According to r2SCAN+rVV10, Fr2FeS2 (Ibam) has a μ_0M of 0.29 T. According to a learned potential, on a structure that the potential relaxed and DFT didn't, Y₂IrSe₅ (C2/c, No. 15) has an equilibrium volume V_0 from ML force field relaxation only (no DFT relaxation) of 23.74 Å³/atom, an energy of formation ΔE_f from a machine-learned interatomic potential at the geometry optimized with that potential rather than DFT of -1.266 eV per atom and a MLIP energy above competing phases (MLIP-relaxed structure, no DFT relaxation) of 258 meV per atom. At the r2SCAN+rVV10 level, Cs₃GaSe₃ (P2₁/c, No. 14) (at 300 kelvin) shows a 50% thermal conductivity accumulation frequency at 100 nm grain size of 19 cm-1 and a 90% thermal conductivity accumulation frequency at 100 nm grain size of 74 cm-1. At the r2SCAN with HSE06 band edges level, a Be-on-Sn antisite (BeSn) in BeSnP₂ (I4̄2d, No. 122) (at the allowed chemical potentials that minimize its formation energy) (remark: further charges may be stable) shows a formation energy ΔE_f with the Fermi level at the center of the bandgap of 0.97 eV. At the r2SCAN level, Na4ReO5 (P-1) shows a magnetic moment on the rhenium atom of 0.42 μB. According to r2SCAN, Ta₅Ge (Cmmm, No. 65) has an elastic tensor component C11 of 281 GPa, an elastic tensor component C12 of 142 GPa, an elastic tensor component C13 of 165 GPa, an elastic tensor component C22 of 316 GPa, an elastic tensor component C23 of 165 GPa and an elastic tensor component C33 of 271 GPa. According to PET-MAD-S 1.6 (machine-learned potential), Hf₄Ru (I4/m, No. 87) has a B_0 of 109 GPa. According to r2SCAN+rVV10, Fm-3m Al(100) on P4/nmm LaCuOSe(102) has a shortest nearest-neighbor distance across the interface of 1.80 Å and a dipole potential step across the interface of 1.07 eV. According to r2SCAN+rVV10, CoPt₃Te₈ (C2/m, No. 12) has a DOS(E_F) of 0.19 per eV per atom. At the mBEEF level, Si substituting for Al (SiAl) (site 2 of 3) in orthorhombic MnAl₆ (with 4.17% silicon) shows an electronic density of states near the Fermi level (within about 0.4 eV) of 0.291 states/eV per atom. At the r2SCAN level, CaSiTeO₆ (P6̄c2, No. 188) shows a density of 4.52 g/cm3, an energy relative to competing phases of 18 meV per atom and a cohesive energy E_c of 5.19 eV per atom. According to r2SCAN+rVV10, Ta₃SeI₇ (P6₃mc, No. 186) has a per-atom electron population of the occupied Ta(5d) states of 4.0, a DOS-weighted average of E − E_VBM over occupied Ta 5d states of -2.25 eV, a per-atom electron population of the occupied Se(4p) states of 4.3, a DOS-weighted average of E − E_VBM over occupied Se 4p states of -3.14 eV, a per-atom electron population of the occupied I(5p) states of 5.1 and a DOS-weighted average of E − E_VBM over occupied I 5p states of -3.13 eV.